Calculated properties

| Formula | Symmetry | System | Functional | Remark | Result |
|---|---|---|---|---|---|
| NNi3Sn | Pm-3m, cubic | (111) in-plane biaxial strain of +1.5% | r2SCAN | - | V/N 11.7 A^3/atom |
| Si | - | nearest-neighbor In_Si–Se_Si pair | HSE06 | - | total magnetic moment in charge state +1 0 Bohr magnetons; total magnetic moment in charge state 0 1 Bohr magnetons |
| monoclinic O3RbTa | - | Ti_Ta, Wyck. 4h, x/a = 0, y/b = 0.19, z/c = 0.5, allowed chemical potentials that minimize the defect's E_f | r2SCAN with HSE06 band edges | - | defect formation enthalpy with the Fermi energy at midgap 0.23 eV |
| Pt(001) on GeO2(110) (rutile structure) | - | - | r2SCAN+rVV10 | this method failed a lab check: a work of adhesion's change between two substrates | work of separation W_sep 1.36 J/m²; effective work of adhesion min(W_sep, 2γ_metal) 1.36 J/m²; contact angle 117 degrees |
| Cu3F8Zn | P1, triclinic | - | r2SCAN | - | vibrational Helmholtz free energy at 50 K 48 meV per atom; vibrational Helmholtz free energy at 100 K 45 meV per atom; vibrational Helmholtz free energy at 200 K 30 meV per atom; vibrational Helmholtz free energy at 298 K 7 meV per atom; vibrational Helmholtz free energy at 600 K -105 meV per atom; vibrational Helmholtz free energy at 1000 K -311 meV per atom |
| Co2Ir | Immm, orthorhombic | - | r2SCAN | - | formation energy per atom 0.05 eV atom⁻¹ |
| MoGa4 | Im-3m | (100) surface, ending in half a plane of Mo over 4 Ga | r2SCAN | - | isotropic surface stress f (tensile positive) 0.9 N/m |
| Mn2NZn | Cmcm, orthorhombic | - | r2SCAN+DMFT at 600 K with a fixed double counting | - | magnetic-ion share of the DMFT DOS at the gap edge where that share is smaller (0 if gapless or if a wide band sets the gap) 0.00 %; DMFT lasting moment m averaged over the Mn sites 2.76 Bohr magnetons |
| Ca3FeNb2O9 | P-3m1 | - | PET-OMat-S (machine-learned potential) | without LO-TO splitting | maximum zone-center phonon frequency (no LO-TO splitting) 1053 1/cm |
| YMn2B6 | Immm | double counting: fixed, kelvin: 600 | r2SCAN+DMFT at 600 K with a fixed double counting, paramagnetic | - | DMFT gap in the paramagnetic phase 0.0 eV |
| Fe2NiW | I-4m2, tetragonal | - | r2SCAN | - | avg. Im ε_inter for λ from 800 to 2500 nm 35 |
| CrF6Ge2 | C2/c, monoclinic | - | r2SCAN+U+rVV10 | - | largest magnetic moment from the spin density integrated over an atomic sphere 3.09 Bohr magnetons |